First-principles data

Within HSE06 hybrid DFT, CeLi2P2 in P-3m1 is found to have a theoretical energy band gap of 1.47 eV.

The (001) surface plane of Pt8Ta in I4/mmm (7.8 Å thick film) was studied in HISS, where its theoretical energy band gap equals 0.00 eV.

Within B1WC, ZnCaO2 in Cmcm is found to have a theoretical energy band gap of 3.66 eV.

CrPt9Cu2 in P4/mmm was studied in HISS, where its theoretical energy band gap equals 0.00 eV.

Within HSE06 hybrid DFT, Tl2PbCl2F2 in I4/mmm is found to have a theoretical energy band gap of 3.46 eV.

Within HSE06 hybrid DFT, NiCoRuW in Pmmm is found to have a theoretical energy band gap of 0.00 eV.

Within HSE06 hybrid DFT, YBO3 in R-3c is found to have a theoretical energy band gap of 7.05 eV.

Within HSE06+D3, SnPb4TeS4 in R3m is found to have a theoretical energy band gap of 0.50 eV.

Within DD-PBE0, hexagonal WO3 in P6/mmm (+3.38% shear strain between [1-100] and [0001]) is found to have a theoretical energy band gap of 1.49 eV. In the lab, WO3 (hexagonal, P6/mmm) shows an optical gap of 3.17 eV (nanostructure, hydrothermal nanosheet film grown with 20% ethanol, UV-Vis Tauc plot).

Within r2SCAN meta-GGA, Ni3MnSc2 in P63/mmc is found to have a theoretical energy band gap of 0.00 eV.

Within HISS+SOC, MgAu2SnTe4 in I-4 is found to have a theoretical energy band gap of 0.45 eV.

Within an optimally tuned hybrid with spin-orbit coupling, TiBaOF4 in Pbcm is found to have a theoretical energy band gap of 6.30 eV.